crystal	space group	system	method	remark	result	expt.
Mg4P6ON12	I-43m	-	first-order quasi-harmonic phonons in HSE06 (with r2SCAN's k-mesh correction)	-	vibrationally corrected HSE06 volume V at room temperature 11.59 Å3/atom; absolute ratio of negative- to positive-Grüneisen mode contributions to thermal expansion at room temperature (HSE06) 6 %; linear thermal expansion coefficient along the a axis at room temperature (HSE06) 3.3 ppm/°C; axial TEC (1/b)(db/dT) at room temperature from HSE06 3.3 ppm/°C; HSE06 α_c at room temperature 3.3 ppm/°C; lowest eigenvalue of the HSE06 thermal expansion tensor α_ij at room temperature 3.3 ppm/°C	-
Ca2CrNbO6	P21/c	(10-1) surface, ending in 2 O over O	r2SCAN+U	-	surface formation energy 1.5 J/m^2	-
Mn2Au3Si	Cmcm	-	DFT-r2SCAN	-	formation energy from the elements -0.2 eV atom⁻¹	-
α-tin selenide	Pnma	fluorine substitutional on selenium (F_Se)	DD-RSH-CAM	further charges may be stable	(+/0) defect level above the top of the valence band 0.97 eV; (+/0) defect level below the bottom of the conduction band 0.00 eV	-
Ni₉FeV₂	P4/mmm	-	DFT-r2SCAN	-	site-projected magnetic moment of V 0.57 μB; site-projected magnetic moment of Fe 3.29 μB	-
NbBi₃O₇	P-1	valence-band holes	r2SCAN + SOC	-	highest power factor normalised by the relaxation time at room temperature 14 ×10¹⁰ W/(m K² s); highest power factor normalised by the relaxation time at 600 K 23 ×10¹⁰ W/(m K² s); highest power factor normalised by the relaxation time at 900 K 27 ×10¹⁰ W/(m K² s)	-
NiFe	Pmma	-	DFT-r2SCAN	-	ρ 8.45 g/cm^3	NiFe (tetrataenite, P4/mmm): density = 8.28 g/cm³
rhombohedral InF₃(01-12) covered by NiAs-type RhTe(10-10)	-	-	r2SCAN+rVV10	this method failed a lab check: work of separation	W_sep 0.34 J/m^2	-
HfH2Se	R3m	-	DFT-HSE06	-	calculated direct band gap 1.32 eV; calculated E_g (with SOC) 1.02 eV; calculated lowest direct bandgap including spin-orbit interaction 1.26 eV	-
MgCr₂O₄ (magnesium chromite)	Fd-3m	-	r2SCAN0	-	formation energy from the elements -2.8 eV atom⁻¹	formation enthalpy = -1782.7 kJ/mol, or -2.6395 eV/atom (298 K)
Nb3VRu	C2/m	-	DFT-r2SCAN	-	hyperbolic bandwidth 0.00 eV; ⟨ε_2^inter⟩ (800–2500 nm) 58	-
MgMnGa4Se8	C2	-	r2SCAN+rVV10	-	average Mg Bader charge 1.64 e; average Mn Bader charge 1.13 e; average Ga Bader charge 1.08 e; average Se Bader charge -0.88 e	-